r2SCAN+rVV10 predicts that C₈H₄Cu₃IN₈ in C2/m has a convex hull distance ΔE_hull of 272 meV atom⁻¹, an energy of cohesion of 5.00 eV/atom, a mass per unit volume of 3.22 g/cc and an E_form (SOC) of 0.135 eV/atom.

r2SCAN+rVV10 gives the copper manganese indium telluride CuMnIn₂Te₄ in I-42m a Cu c-axis RMS displacement at 298 K of 0.171 Å, a root-mean-square displacement of copper perpendicular to the c axis at 298 K of 0.159 Å, a Mn c-axis RMS displacement at 298 K of 0.167 Å, a root-mean-square displacement of manganese perpendicular to the c axis at 298 K of 0.153 Å, an In c-axis RMS displacement at 298 K of 0.162 Å and a root-mean-square displacement of indium perpendicular to the c axis at 298 K of 0.167 Å.

PBEsol gives NbCo4Pt in F-43m an a-axis lattice constant of 6.602 Å, a mass per unit volume of 12.09 g/cc, an average nearest-neighbor distance of 2.460 Å, a min. Co–1NN distance of 2.322 Å and a distance from Co to its farthest first-shell neighbor of 2.347 Å.

r2SCAN predicts that the rubidium iridium fluoride Rb₃IrF₇ in Cm has a T_Curie of 0.40 K, a mean-field critical temperature of 0.72 K, an asymptotic Curie temperature of 0.72 K, a magnon band width of 0.92 meV, a spin wave stiffness D of 1.1 meV Å² and an exchange stiffness constant of 0.00 pJ/m.